CoS₂O₆F₂ (cobalt(II) fluorosulfate) [No. 147]
functional: r2SCAN+U+rVV10
F 2p electron count per atom (filled states): 5.4
DOS-weighted average of E − E_VBM over occupied F 2p states: -5.61 eV

W₂N₃ (ditungsten trinitride) [No. 194], pressure: 3 GPa
functional: HSE06+D3(BJ)
N(E) within ~0.2 eV of E_F: 0.268 states/eV per atom

Na₂S·5H₂O [No. 63]
functional: r2SCAN+rVV10
specific heat at constant volume at 298 K: 1.46 J/(g K)

ordered Mg₀.₅Cd₀.₅Te₀.₇₅Se₀.₂₅ [No. 5]
functional: r2SCAN and r2SCAN+rVV10
largest linear electro-optic coefficient: 3.83 pm/V
maximum electro-optic figure of merit n³r: 54.1 pm/V
max. EO figure of merit n³r/ε_r (ε_r parallel to the field): 6.29 pm/V

Co₄NiRh₂Pt₂ [No. 12]
functional: r²SCAN
plasma energy: 5.02 eV
root mean square (RMS) electron velocity on the Fermi surface: 4.13 ×10⁵ m/s
ρ_0 × λ: 10.3 ×10⁻¹⁶ Ω m²
smallest intraband plasma frequency: 4.40 eV
maximum plasma energy ħω_p: 5.30 eV
ρλ product along the best axis: 8.86 ×10⁻¹⁶ Ω m²

Y₃SiS₂ [No. 71]
functional: r²SCAN
unscreened Drude plasma frequency ħω_p: 4.15 eV
minimum unscreened plasma energy over polarizations: 3.98 eV
lowest plasmon excitation energy: 16.79 eV
α_s (opaque sample): 60 %
visible light transmittance of a 10 nm film: 49 %
energy width ΔE of the hyperbolic window: 0.00 eV

Ba₂MnNbS₆ [No. 225]
functional: r²SCAN
average atomic basin volume of barium from Bader analysis: 26.0 Å³
average atomic basin volume of manganese from Bader analysis: 9.7 Å³
average atomic basin volume of niobium from Bader analysis: 11.8 Å³
average atomic basin volume of sulfur from Bader analysis: 25.9 Å³

HfPd₆Zn [No. 123]
functional: SevenNet-0 (machine-learned potential)
remark: without LO-TO splitting
highest phonon wavenumber at q = 0 (without LO–TO splitting): 172 cm^-1

Ba₂Pd₅Ge₄ [No. 69]
functional: r²SCAN
Ba 5p electron count per atom (filled states): 6.0
centroid of the occupied Ba 5p PDOS (E_F = 0): -13.86 eV
Pd 4d electron count per atom (filled states): 9.3
centroid of the occupied Pd 4d PDOS (E_F = 0): -3.43 eV
Ge 4s electron count per atom (filled states): 1.5
centroid of the occupied Ge 4s PDOS (E_F = 0): -8.91 eV

Sr3BiO6 [R-3]
functional: r²SCAN
cell volume per atom: 16.5 A^3/atom

H-terminated diamond(110) with a Hf₂Pd overlayer
functional: r²SCAN
interface energy E_int: 0.39 J m-2

beta-iron disilicide, C_Si, 16g site at (0.13, 0.04, 0.73)
functional: r2SCAN with HSE06 band edges
PL band width W(300 K) for electron capture by the +1 state: 0.27 eV

La₃In₄Ge [No. 140]
functional: r²SCAN
DOS at E_F: 0.72 per eV per atom

Ta₂Pd [No. 139]
functional: HSE12s
cell volume per atom: 16.7 A^3/atom

LuHfH₄ [No. 123]
functional: r²SCAN
H 1s electron count per atom (filled states): 1.1
centroid of the occupied H 1s PDOS (E_F = 0): -6.54 eV

Y₆AgIn₂ [No. 136]
functional: r²SCAN
Y 4d electron count per atom (filled states): 2.0
centroid of the occupied Y 4d PDOS (E_F = 0): -1.31 eV
Ag 4d electron count per atom (filled states): 9.7
centroid of the occupied Ag 4d PDOS (E_F = 0): -5.33 eV
In 5s electron count per atom (filled states): 1.2
centroid of the occupied In 5s PDOS (E_F = 0): -5.76 eV

Ba₄TiSb₄ [No. 137], C_Sb
functional: HSE06
(+/-) level relative to the valence band maximum: 0.42 eV
(+/-) level's depth below the conduction band minimum: 0.67 eV

InPO₄ (indium orthophosphate) [No. 141], 300 K
functional: r²SCAN
lattice thermal conductivity: 7.8 W m⁻¹ K⁻¹
lattice contribution to thermal conductivity in the isotopically pure limit: 7.8 W m⁻¹ K⁻¹
κ_L at 100 nm grain size: 5.9 W m⁻¹ K⁻¹
lattice thermal diffusivity α_L: 3.1 mm²/s
constant-volume heat capacity: 2.52 MJ/(m³ K)
specific-heat-weighted anharmonic phonon linewidth in percent of frequency: 1.8

hexagonal BeO(11-20) on a trigonal SrMg₂Sb₂(10-11) substrate
functional: r2SCAN+rVV10
separation work: 0.34 J m-2
d_min (film–substrate): 2.29 angstrom
interfacial dipole energy: -0.49 eV

AgMnP₂O₇ [No. 14]
functional: r2SCAN+U shifted to the HSE06 gap
refractive index n_a at 589 nm: 1.87
refractive index along c* at a wavelength of 589 nm: 1.96
refractive index n_b at 589 nm: 1.98

amorphous Ge30Se36Te34
functional: r2SCAN+rVV10
remark: a learned potential made the glass
mass density: 4.77 g/cm³

pyrochlore Lu2V2O7 [Fd-3m]
functional: r²SCAN
lowest ω_opt(Γ) (< 0 if imaginary): -72.80 cm^-1

Chevrel-phase AgMo₆Se₈
functional: r²SCAN
avg. Im ε_inter for λ from 800 to 2500 nm: 8.5

Ag2Te2Se [C2/m], (100) surface, 3.5 Å film
functional: vdW-DF2
remark: doubtful: it includes the strain energy of another functional's geometry
surface energy per unit area: 0.26 J m-2